{"compound": "Ti₂HfN₃", "space_group": "P3̄m1, No. 164", "method": "PBEsol", "volume of the conventional unit cell [Å³]": 60.20, "number of formula units Z": 1}
{"compound": "Pd8SnAs2", "space_group": "P-1", "method": "PBEsol", "volume of the conventional unit cell (11 atoms) [Å³]": 170.0}
{"compound": "Mg3Al2Si3O12", "space_group": "Ia-3d", "method": "AM05", "volume of the conventional unit cell (Z = 8) [Å³]": 1518}
{"compound": "Al₈Ga₄PtAgLa₂", "space_group": "I4/mmm, No. 139", "method": "vdW-DF3-opt1", "volume of the conventional unit cell (Z = 2) [Å³]": 611.8}
{"compound": "ordered Hg₀.₃₇₅Mg₀.₆₂₅S₀.₈₇₅Se₀.₁₂₅", "space_group": "P3m1, No. 156", "method": "PET-MAD-S 1.6 (machine-learned potential)", "volume of the conventional unit cell [Å³]": 391.0, "number of atoms in the cell": 16, "volume per atom [Å³]": 24.43}
{"compound": "ZrBrCl4", "space_group": "P-1", "method": "optB86b-vdW", "volume of the conventional unit cell [Å³]": 352.4, "number of atoms in the cell": 12}
{"compound": "VTa₈Tm₇C₁₆", "space_group": "P1̄, No. 2", "method": "r2SCAN", "volume of the conventional unit cell (32 atoms) [Å³]": 397.1, "volume per atom [Å³]": 12.41}
{"compound": "V2F9", "space_group": "P1", "method": "r²SCAN+U", "volume of the conventional unit cell [Å³]": 141.6, "number of atoms in the cell": 11}
{"compound": "Pb₃Ag₇", "space_group": "C2/m, No. 12", "method": "HSE06", "volume of the conventional unit cell (20 atoms) [Å³]": 421.9}
{"compound": "Pb₂FeMnY₂", "space_group": "P4̄m2, No. 115", "method": "PBEsol", "volume of the conventional unit cell [Å³]": 135.1, "number of atoms in the cell": 6}
{"compound": "α-Sn", "method": "TPSS", "volume of the conventional unit cell [Å³]": 289.3, "number of atoms in the cell": 8, "volume per atom [Å³]": 36.16}
{"compound": "AlAu₂La₂", "space_group": "Immm, No. 71", "method": "r2SCAN", "volume of the conventional unit cell [Å³]": 252.3, "number of atoms in the cell": 10}
{"compound": "Cu2ZnHfS4", "space_group": "I-4", "method": "r2SCAN", "volume of the conventional unit cell [Å³]": 315.2, "number of atoms in the cell": 16}
{"compound": "Li6Sn2O7", "space_group": "P-1", "method": "r2SCAN", "volume of the conventional unit cell (Z = 1) [Å³]": 153.3}
{"compound": "ordered Mg₀.₅Zn₀.₅O", "space_group": "P4̄m2, No. 115", "method": "rigid-ion Morse (force field)", "volume of the conventional unit cell (8 atoms) [Å³]": 95.08}
{"compound": "Zn4BeS5", "space_group": "I-4m2", "method": "r2SCAN", "volume of the conventional unit cell [Å³]": 369.6, "number of formula units Z": 2, "volume per atom [Å³]": 18.48}
{"compound": "TaSbO5", "space_group": "I4mm", "method": "PBE", "volume of the conventional unit cell (Z = 2) [Å³]": 267.4, "volume per atom [Å³]": 19.10}
{"compound": "V₃Te₄", "space_group": "C2/m, No. 12", "method": "PBEsol", "volume of the conventional unit cell [Å³]": 295.0, "number of atoms in the cell": 14, "volume per atom [Å³]": 21.07}
{"compound": "MgO", "space_group": "P42/mnm", "method": "LDA", "volume of the conventional unit cell (Z = 4) [Å³]": 96.15, "volume per atom [Å³]": 12.02}
{"compound": "ordered Cd₀.₂Zn₀.₈Se₀.₈Te₀.₂", "space_group": "R3m, No. 160", "method": "Stillinger-Weber (force field)", "volume of the conventional unit cell (hexagonal axes, 30 atoms) [Å³]": 743.0, "volume per atom [Å³]": 24.77}
{"compound": "ScAu4Sn", "space_group": "P6/mmm", "method": "HSEsol", "volume of the conventional unit cell [Å³]": 112.8, "number of atoms in the cell": 6}
{"compound": "Mo₅Ge₃", "space_group": "P6₃/mcm, No. 193", "method": "r2SCAN", "volume of the conventional unit cell (16 atoms) [Å³]": 244.6}
{"compound": "MoCo", "space_group": "Pm3̄m, No. 221", "method": "r2SCAN", "remark": "not the ground state", "volume of the conventional unit cell [Å³]": 26.92, "number of atoms in the cell": 2}
{"compound": "Rh₂ScGe₂", "space_group": "I4/mmm, No. 139", "method": "HSE06", "volume of the conventional unit cell (Z = 2) [Å³]": 164.5}
{"compound": "SrCu9Zn2", "space_group": "I41/amd", "method": "r2SCAN", "volume of the conventional unit cell [Å³]": 673.9, "number of atoms in the cell": 48}
{"compound": "AgCo2O4", "space_group": "C2/m", "method": "r²SCAN+U", "volume of the conventional unit cell [Å³]": 421.7, "number of formula units Z": 6, "volume per atom [Å³]": 10.04}
{"compound": "HgZnSe2", "space_group": "Pmn21", "method": "PET-MAD-S 1.6 (machine-learned potential)", "volume of the conventional unit cell [Å³]": 207.7, "number of atoms in the cell": 8}
{"compound": "GaInB₂N₄", "space_group": "Amm2, No. 38", "method": "PBEsol", "volume of the conventional unit cell [Å³]": 147.2, "number of formula units Z": 2}
{"compound": "InAl₄P₃Sb₂", "space_group": "Cm, No. 8", "method": "PET-MAD-S 1.6 (machine-learned potential)", "volume of the conventional unit cell [Å³]": 497.1, "number of formula units Z": 2, "volume per atom [Å³]": 24.85}
{"compound": "LiBO2", "space_group": "R32", "method": "r2SCAN", "volume of the conventional unit cell (hexagonal axes) [Å³]": 305.3, "number of atoms in the cell": 36}
{"compound": "CSiO₄", "space_group": "I4̄, No. 82", "method": "PBE", "volume of the conventional unit cell [Å³]": 130.0, "number of formula units Z": 2}
{"compound": "Rb₂Fr₂Se", "space_group": "R3̄m, No. 166", "method": "r2SCAN", "volume of the conventional unit cell (hexagonal axes, Z = 6) [Å³]": 2191}